DFT results

At the HSE06 hybrid DFT level, aluminum vanadate (AlVO4) in Pc shows a calculated direct gap Eg^dir of 1.98 eV.
According to DFT (PBE), CsCl-type AuY has a D(E) averaged from about 0.2 eV below to about 0.2 eV above EF of 0.598 states/eV per atom and an avg. Fermi velocity vF of 6.060 10⁵ m/s.
At the r2SCAN meta-GGA level, RaSr2TeO6 in R3m shows a total magnetic moment per atom of 0.00 μ_B/atom.
According to the study of a defect (r2SCAN, against HSE06's band edges), interstitial H in BaCu2Te2 in Pnma has a defect formation energy for a midgap Fermi level, minimized over the allowed atomic chemical potentials of 1.51 eV.